Simulation summary

SrIn₂Si₂O₈ in P2₁/c | r²SCAN shifted to the HSE06 gap | onset of direct absorption at 1 per μm 5.35 eV | calculated onset above band gap 0.94 eV | onset of direct absorption at 10 per μm 5.88 eV | direct absorption at 589 nm 0.00 per μm | efficiency of an ideal solar cell 0.5 μm thick by direct absorption 0.0 %
SrPd₄Ga₈ in I4/mmm | r2SCAN meta-GGA | resistivity times mean free path along worst axis 24.1 ×10⁻¹⁶ Ω m²
Ba2AgAl in P21/m | r2SCAN meta-GGA | absorption of a small sphere in water (400 to 700 nm) 28 μm²/μm³ | absorption of a small sphere in water (700 to 1350 nm) 7.0 μm²/μm³
ThPSe in P4/nmm | r²SCAN + spin-orbit coupling (remark: The undoped crystal's own electrons and holes change the coefficient by 10 μV/K or more up to 10²¹ per cm³ at 300 K, up to 10²¹ at 600 K and up to 10²¹ at 900 K, and the second set's often at heavier doping and lower temperature too. Those values hang on the overlap, and on giving electrons and holes the same relaxation time. r2SCAN can close a real gap) | undoped conductivity over relaxation time (a, 300 K) 620 ×10¹⁸ per Ω m s | undoped conductivity over relaxation time (a, 600 K) 620 ×10¹⁸ per Ω m s | undoped conductivity over relaxation time (a, 900 K) 630 ×10¹⁸ per Ω m s